Calculated properties

- dolomite-type LuCr(BO$_{3}$)$_{2}$: r²SCAN+U cell volume per atom 9.9 Å3/atom
- SnSSe in P21/m, sheet, 2 layers: PBE+D3(BJ) energy of cleavage 0.35 J/m2
- trigonal IrPdGe in P31m, point defect As$_\text{Ge}$ (next to 3 Ir and 6 Pd), on 1 of 9 sublattice sites: PBE average DOS within approximately ±0.4 eV of the Fermi level 0.676 states/eV per atom
- rhombohedral BeCN$_{2}$ in R3m: r2SCAN (remark: without LO-TO splitting) highest phonon wavenumber at q = 0 (without LO–TO splitting) 1551 cm^-1
- rhombohedral BiAlO3 in R3c: r²SCAN+rVV10 E$_{f}$ -2.34 eV per atom
- orthorhombic MgIrAl in Pnma: r2SCAN ρ$_{calc}$ 8.68 g/cc, crystal binding energy relative to isolated atoms 4.75 eV per atom, total density of states (TDOS) at E$_{F}$ 0.30 per eV per atom
- orthorhombic Tc$_{2}$CoB$_{2}$ in Immm: r2SCAN (remark: the magnetic order is undecided) magnetization M 0.02 μB per atom
- orthorhombic K$_{2}$TiS$_{3}$ in Cmcm: r²SCAN, of the electrons alone index of refraction (n) 2.170
- CsBaLuI6 in P312: PBE cell volume per atom 57.6 Å3/atom
- orthorhombic CsLiHf$_{2}$S$_{5}$ in Cmcm: r²SCAN+rVV10 theoretical energy gap 1.88 eV
- rhombohedral Lu$_{3}$Y$_{2}$P$_{4}$ in R$\bar{3}$m: r²SCAN+rVV10 energy above the lowest-energy combination of other phases 40 meV/atom, total density of states (TDOS) at E$_{F}$ 0.36 per eV per atom
- Ca3Zn5Ge in Imm2: r2SCAN ρ$_{calc}$ 4.67 g/cc, crystal binding energy relative to isolated atoms 2.33 eV per atom, total density of states (TDOS) at E$_{F}$ 0.481 per eV per atom
- orthorhombic NaAgBi$_{2}$S$_{4}$ in Cmc2$_{1}$: r²SCAN+D3 E$_{f}$ -0.56 eV per atom
- orthorhombic SrNiZnSi in Cmcm: r2SCAN solar absorptance of a flat surface 36 %, localized surface plasmon resonance quality factor −ε$_{1}$/ε$_{2}$ at 633 nm 0.55, reflectivity at 633 nm 60 %, visible light transmission (VLT) at 10 nm film thickness 44 %, absolute reflectance anisotropy between polarizations at 633 nm 18 points, imaginary part of the interband dielectric function averaged over 800–2500 nm 25.4
- Bi2Se3 in C2/c: r²SCAN+rVV10 magnetization M 0.00 μB per atom
- tetragonal LaAu$_{5}$In in I$\bar{4}$m2: r2SCAN cell volume per atom 20.6 Å3/atom